| Crystal | Space group | Theory | Result |
|---|---|---|---|
| cubic Al<sub>3</sub>GaN<sub>4</sub> | P-43m | DFT (r2SCAN) | unit-cell volume 85.25 Å³; number of formula units Z 1; volume per atom 10.66 Å³ |
| tetragonal LaRuGe | P4/nmm | DFT (PBEsol) | unit-cell volume (6 atoms) 128.4 Å³ |
| cubic LaPbAlNbO<sub>6</sub> | F-43m | DFT (PBE) | unit-cell volume 493.0 Å³; number of atoms in the cell 40 |
| tetragonal MgCoNi<sub>2</sub>B | P4/mmm | PET-OMat-S (machine-learned potential) | unit-cell volume (5 atoms) 56.55 Å³ |
| Sr8CuZn2 | P-1 | DFT (r2SCAN) | unit-cell volume 978.3 Å³; number of formula units Z 2 |
| TlSrSb3Si2O13 | P-31m | rev-vdW-DF2 | unit-cell volume (40 atoms) 625.2 Å³; volume per atom 15.63 Å³ |
| tetragonal Na<sub>4</sub>Mg<sub>2</sub>SiAs<sub>4</sub> | I-42m | DFT (r2SCAN) | unit-cell volume (Z = 2) 513.0 Å³; volume per atom 23.32 Å³ |
| monoclinic Pb<sub>3</sub>Hg<sub>2</sub>ZnTe<sub>6</sub> | Cm | DFT (r2SCAN) | unit-cell volume 863.7 Å³; number of atoms in the cell 24 |
| tetragonal Pb<sub>5</sub>SnSe<sub>6</sub> | P4/mmm | DFT-LDA | unit-cell volume 321.4 Å³; number of formula units Z 1 |
| orthorhombic Ba5IrBi2 | #62 | r2SCAN+rVV10 | unit-cell volume 1256 Å³; number of atoms in the cell 32 |
| rhombohedral In<sub>3</sub>Ga<sub>4</sub>Sb<sub>4</sub>As<sub>3</sub> | R3m | DFT (r2SCAN) | unit-cell volume (hexagonal axes, Z = 3) 1212 Å³ |
| orthorhombic Cu<sub>2</sub>NiSi | Cmce | DFT (r2SCAN) | unit-cell volume 362.6 Å³; number of formula units Z 8 |
| orthorhombic Rh<sub>3</sub>Zn | Pmmm | BEEF-vdW | unit-cell volume 57.10 Å³; number of formula units Z 1 |
| monoclinic Ag<sub>2</sub>Al | Cm | BEEF-vdW | unit-cell volume (12 atoms) 210.2 Å³ |
| trigonal ScInIrO<sub>6</sub> | P-31c | DFT (r2SCAN) | unit-cell volume (Z = 2) 213.5 Å³; volume per atom 11.86 Å³ |
| MnCl3 | Fddd | r2SCAN+U | unit-cell volume 1566 Å³; number of formula units Z 16 |
| orthorhombic Cs<sub>2</sub>Te<sub>3</sub> | Immm | r2SCAN+rVV10 | unit-cell volume (10 atoms) 428.2 Å³ |
| orthorhombic diplatinum silicide | Pnma | DFT (r2SCAN) | unit-cell volume 175.9 Å³; number of formula units Z 4 |
| monoclinic Mn<sub>2</sub>TiO<sub>6</sub> | Cm | r2SCAN+U | unit-cell volume 550.3 Å³; number of atoms in the cell 54 |
| tetragonal FeNiAu<sub>2</sub> | P4mm | PET-OMat-S (machine-learned potential) | unit-cell volume (4 atoms) 58.94 Å³ |
| cubic Sr<sub>4</sub>Bi<sub>3</sub>Te | Im-3m | r2SCAN+rVV10 | unit-cell volume (Z = 2) 549.6 Å³ |
| orthorhombic TaW<sub>3</sub>Mo<sub>4</sub> | Pmmm | hybrid DFT (HSE06) | unit-cell volume (Z = 1) 126.7 Å³ |
| Fr2Na3I5 | C2/m | DFT (PBEsol) | unit-cell volume 859.2 Å³; number of formula units Z 2 |
| TaAu2Pd | Pmmn | DFT (PBEsol) | unit-cell volume 129.7 Å³; number of atoms in the cell 8 |
| RuCoAl2 | P4/mmm | DFT (PBE) | unit-cell volume 50.61 Å³; number of atoms in the cell 4; volume per atom 12.65 Å³ |
| monoclinic FeTa<sub>3</sub>N<sub>6</sub> | Cm | DFT (r2SCAN) | unit-cell volume (Z = 2) 278.6 Å³ |
| bcc antimony | - | r2SCAN+D4 | unit-cell volume (2 atoms) 52.85 Å³; volume per atom 26.43 Å³ |
| orthorhombic Al<sub>3</sub>PAsSb | C222<sub>1</sub> | DFT (r2SCAN) | unit-cell volume (24 atoms) 575.8 Å³ |
| monoclinic ZnAlSbTe | Cm | WC | unit-cell volume 235.0 Å³; number of formula units Z 2 |
| tetragonal AlBAs<sub>2</sub> | P-4m2 | DFT (PBEsol) | unit-cell volume (4 atoms) 72.15 Å³; volume per atom 18.04 Å³ |
| rhombohedral RbLi2AsBr6 | #148 | SCAN+rVV10 | unit-cell volume (hexagonal axes) 942.9 Å³; number of formula units Z 3; volume per atom 31.43 Å³ |
| Pd2InAl | P4/mmm | DFT (r2SCAN) | unit-cell volume 63.34 Å³; number of formula units Z 1; volume per atom 15.84 Å³ |